DFT results

Formula	Symmetry	Case	Functional	Remark	Result
GaSeS	P1	-	r²SCAN+rVV10	-	shortest Ga–S bond length 2.20 Å; minimum Se–Se interatomic distance 2.39 Å
Zr6CO	P-31c	-	r2SCAN	-	interband contribution to ε2 at 3 eV 12; interband contribution to ε2 at 5 eV 8.6
BaMnTeO6	P312	temp. 600 K	r²SCAN+U	-	median group velocity vg of the heat carriers in the most thermally resistive direction 1.9 km s⁻¹; median lifetime of heat-carrying phonons along the direction of lowest thermal conductivity 7.0 ps
IrCuZnSn	I-4m2	-	r2SCAN	without LO-TO splitting	top zone-centre optical mode 195 1/cm